DFT results

Task: estimate the r²SCAN result for tetragonal LiBTe$_{2}$ (space group I$\bar{4}$2d).
Answer: volume 24 Å³/atom

Q: What does r²SCAN give for tetragonal Mg$_{4}$Zn (space group I4/m)?
A: The formation enthalpy is 0.0 eV per atom.

Task: estimate the r2SCAN+rVV10 result for RaDyAgS3 (space group C2/m).
Answer: d$_{NN}$(Ag–S) 2.60 Å, d$_{NN}$(Dy–S) 2.75 Å and d$_{NN}$(Ra–S) 3.11 Å

Task: estimate the r²SCAN result for monoclinic BiP$_{3}$O$_{9}$ (space group P2$_{1}$/c).
Answer: Fröhlich α (holes) 6.30 and average ħω_LO 52 meV

Q: What does r²SCAN give for the (001) face of monoclinic CoGeS (space group P2$_{1}$/c) (outermost layer Ge, subsurface S, from the bulk band edges)?
A: The surface ionisation energy is 4.9 eV.

Task: estimate the r²SCAN result for tetragonal Ti$_{4}$Sn$_{2}$C (space group I4/mmm).
Answer: volume 17 Å³/atom

Task: estimate the RPA@r2SCAN result for AlVO4 (space group P2/c) (remark: doubtful: it includes the strain energy of another functional's geometry).
Answer: formation enthalpy -2.7 eV per atom

Task: estimate the r²SCAN result for Zn8TeSe7 (space group F-43m).
Answer: Frohlich constant for electrons 0.364, electron-polaron binding energy E$_{b}$ 11 meV, electron polaron mass 0.13 mₑ, Fröhlich α (holes) 0.795, polaron binding energy E$_{p}$ (holes) 24 meV and polaron mass for holes 0.77 mₑ

Q: What does HSE give for a S-on-Al antisite in orthorhombic BaAl$_{4}$S$_{7}$ (space group Pmn2$_{1}$) (site 4b at 0.25 0.18 0.42) (remark: further charges may be stable)?
A: The (3+/+) transition level above the valence band is 0.61 eV, the (3+/+) transition level below the conduction band is 3.54 eV, the (+/0) donor level above the valence band is 1.07 eV, the (+/0) donor level below the conduction band is 3.08 eV, the (0/-) acceptor level above the valence band is 1.30 eV and the (0/-) acceptor level below the conduction band is 2.85 eV.

Q: What does r2SCAN+rVV10 give for MoS2 (space group P-6m2)?
A: The electron affinity of the monolayer is 4.39 eV, the out-of-plane distance between a layer's outermost nuclei is 3.11 Å, the layer strain upon isolation from the bulk is 0.0 %, the interlayer distance in the bulk crystal is 6.81 Å and the closest interlayer contact distance is 3.70 Å.

Q: What does TM give for the (110) face of tetragonal TiPt$_{2}$Cu (space group P4/mmm) (9.1 Å film)?
A: The mean density of states in a window of roughly ±0.2 eV centred on E$_{F}$ is 0.399 states/eV per atom.

Task: estimate the r²SCAN result for hexagonal Ba$_{2}$NiSi$_{3}$ (space group P$\bar{6}$2m).
Answer: ε$_{1}$ at 633 nm 4.2 and imaginary part of the dielectric function at 633 nm 8.4